First-principles data

m-zirconia, C–vacancy defect pair (C_O–V_O) / PBE0 (remark: C_O–v_O(+8) is lower with its parts further apart; the host may rearrange around C_O–v_O(+8); C_O–v_O(+8) may not be converged; C_O–v_O(+6) may not be converged) / (8+/6+) thermodynamic transition level above the valence band edge: 1.85 eV
Li8TaNb7O24 (R3), Li on Nb's site, site 3a at 0 0 0.28 / HSE06 hybrid DFT (remark: further charges may be stable) / (4+/3+) thermodynamic transition level above the valence band edge: 0.18 eV / (4+/3+) thermodynamic transition level below the conduction band edge: 4.95 eV / (3+/2+) thermodynamic transition level above the valence band edge: 0.52 eV / (3+/2+) thermodynamic transition level below the conduction band edge: 4.60 eV / (2+/+) thermodynamic transition level above the valence band edge: 0.87 eV / (2+/+) thermodynamic transition level below the conduction band edge: 4.26 eV
BiIn₂Se₄ (P4/nnc, #126), Se-site Cl (Cl_Se) / DD-RSH-CAM / (+/-) thermodynamic transition level above the valence band edge: 1.97 eV / (+/-) thermodynamic transition level below the conduction band edge: 0.54 eV
ordered MgSiAs₁.₅P₀.₅ (C2, #5), interstitial H atom (Hᵢ) / r²SCAN with HSE06 band edges / (+/-) thermodynamic transition level above the valence band edge: 1.19 eV / (+/-) thermodynamic transition level below the conduction band edge: 0.64 eV
monoclinic hafnium oxide (P2₁/c, #14), Ca–Zr defect pair (Ca_Hf–Zr_Hf) / PBE0 (remark: the host may rearrange around Ca_Hf–Zr_Hf(0)) / (0/2-) thermodynamic transition level above the valence band edge: 1.59 eV
La₃AgO₆ (P2/m, #10), O vacancy (V_O), at fractional coordinates (0.5, 0.25, 0.5), position 2l / HSE06 hybrid DFT (remark: further charges may be stable) / (2+/+) thermodynamic transition level above the valence band edge: 1.77 eV / (2+/+) thermodynamic transition level below the conduction band edge: 0.69 eV
CuIn₂PS₂ (I-4m2, #119), In-site Mg (Mg_In) / r²SCAN with HSE06 band edges / (0/-) thermodynamic transition level above the valence band edge: 0.05 eV / (0/-) thermodynamic transition level below the conduction band edge: 0.93 eV
Hf2N2Se (P63/mmc), Nb on Hf's site / HSE06 hybrid DFT / (+/0) thermodynamic transition level above the valence band edge: 1.46 eV / (+/0) thermodynamic transition level below the conduction band edge: 0.01 eV
3C-SiC (F-43m), interstitial Si / r²SCAN with HSE06 band edges (remark: further charges may be stable) / (4+/3+) thermodynamic transition level above the valence band edge: 1.31 eV / (4+/3+) thermodynamic transition level below the conduction band edge: 0.92 eV / (3+/2+) thermodynamic transition level above the valence band edge: 1.63 eV / (3+/2+) thermodynamic transition level below the conduction band edge: 0.60 eV / (2+/0) thermodynamic transition level above the valence band edge: 2.11 eV / (2+/0) thermodynamic transition level below the conduction band edge: 0.12 eV
SrCu₂O₄ (I4₁/a, #88), O-site N (N_O) / HSE06 hybrid DFT / (2+/+) thermodynamic transition level above the valence band edge: 0.69 eV / (2+/+) thermodynamic transition level below the conduction band edge: 1.62 eV / (+/0) thermodynamic transition level above the valence band edge: 1.50 eV / (+/0) thermodynamic transition level below the conduction band edge: 0.81 eV
BaAlNbO₅ (C2/c, #15), O vacancy (V_O), on the 8f position with (x, y, z) = (0.2, 0.43, 0.9) / HSE06 hybrid DFT (remark: further charges may be stable) / (2+/+) thermodynamic transition level above the valence band edge: 3.98 eV / (2+/+) thermodynamic transition level below the conduction band edge: 0.50 eV
1T-zirconium disulfide, S self-interstitial (Sᵢ) / HSE06 hybrid DFT / (2+/0) thermodynamic transition level above the valence band edge: 0.48 eV / (2+/0) thermodynamic transition level below the conduction band edge: 1.19 eV
Na₄CdU₃N₈ (R-3m, #166), U on the Cd site (U_Cd) / HSE06 hybrid DFT / (4+/3+) thermodynamic transition level above the valence band edge: 0.42 eV / (4+/3+) thermodynamic transition level below the conduction band edge: 1.86 eV
barium zirconate (R-3c, #167), Zr on the Ba site (Zr_Ba) / DD-RSH-CAM / (2+/+) thermodynamic transition level above the valence band edge: 4.67 eV / (2+/+) thermodynamic transition level below the conduction band edge: 1.16 eV / (+/0) thermodynamic transition level above the valence band edge: 5.31 eV / (+/0) thermodynamic transition level below the conduction band edge: 0.51 eV / (0/-) thermodynamic transition level above the valence band edge: 5.47 eV / (0/-) thermodynamic transition level below the conduction band edge: 0.36 eV
h-BN (P63/mmc), K on B's site / HSE06 hybrid DFT (remark: further charges may be stable) / (+/0) thermodynamic transition level above the valence band edge: 0.50 eV / (+/0) thermodynamic transition level below the conduction band edge: 5.02 eV / (0/-) thermodynamic transition level above the valence band edge: 2.25 eV / (0/-) thermodynamic transition level below the conduction band edge: 3.27 eV / (-/2-) thermodynamic transition level above the valence band edge: 3.60 eV / (-/2-) thermodynamic transition level below the conduction band edge: 1.92 eV
SrLaInO₄ (Pca2₁, #29), La on the Sr site (La_Sr) / HSE06 hybrid DFT / (+/-) thermodynamic transition level above the valence band edge: 4.15 eV / (+/-) thermodynamic transition level below the conduction band edge: 0.15 eV
SrMg2Sb2 (P-3m1), Te on Sb's site / HSE06 hybrid DFT / (+/0) thermodynamic transition level above the valence band edge: 1.48 eV / (+/0) thermodynamic transition level below the conduction band edge: 0.02 eV
γ-Si3N4 (Fd-3m), Si on N's site / DD-RSH-CAM / (3+/2+) thermodynamic transition level above the valence band edge: 2.83 eV / (3+/2+) thermodynamic transition level below the conduction band edge: 2.56 eV / (2+/+) thermodynamic transition level above the valence band edge: 3.08 eV / (2+/+) thermodynamic transition level below the conduction band edge: 2.31 eV / (+/0) thermodynamic transition level above the valence band edge: 3.44 eV / (+/0) thermodynamic transition level below the conduction band edge: 1.95 eV
CuAlCl4 (P-42c), Mg on Al's site / DD-RSH-CAM (remark: further charges may be stable) / (+/0) thermodynamic transition level above the valence band edge: 2.65 eV / (+/0) thermodynamic transition level below the conduction band edge: 4.72 eV / (0/-) thermodynamic transition level above the valence band edge: 3.67 eV / (0/-) thermodynamic transition level below the conduction band edge: 3.71 eV
Mg3CdTe4 (P-4m2), Cd vacancy / HSE06 hybrid DFT (remark: further charges may be stable) / (2+/0) thermodynamic transition level above the valence band edge: 0.66 eV / (2+/0) thermodynamic transition level below the conduction band edge: 2.11 eV / (0/-) thermodynamic transition level above the valence band edge: 1.00 eV / (0/-) thermodynamic transition level below the conduction band edge: 1.78 eV / (-/2-) thermodynamic transition level above the valence band edge: 1.12 eV / (-/2-) thermodynamic transition level below the conduction band edge: 1.65 eV
GaPSeS₃ (P1, #1), Se-site F (F_Se) / DD-RSH-CAM / (+/-) thermodynamic transition level above the valence band edge: 2.06 eV / (+/-) thermodynamic transition level below the conduction band edge: 1.61 eV
La₂ScAlO₆ (P2₁/c, #14), Sc on the La site (Sc_La) / DD-RSH-CAM / (2+/0) thermodynamic transition level above the valence band edge: 1.57 eV / (2+/0) thermodynamic transition level below the conduction band edge: 5.37 eV / (0/-) thermodynamic transition level above the valence band edge: 6.16 eV / (0/-) thermodynamic transition level below the conduction band edge: 0.78 eV
rocksalt magnesium oxide, Mg-site Li (Li_Mg) / PBE0 / (+/0) thermodynamic transition level above the valence band edge: 0.39 eV / (0/-) thermodynamic transition level above the valence band edge: 0.74 eV [experimental value: MgO (Fm-3m): defect level above the valence band 0.69 eV (single crystal, for Li, acceptor, Li on Mg site, thermal activation energy, thermally stimulated depolarisation)]
rutile tin dioxide (P4₂/mnm, #136), F–vacancy defect pair (F_O–V_O) / PBE0 / (3+/+) thermodynamic transition level above the valence band edge: 2.37 eV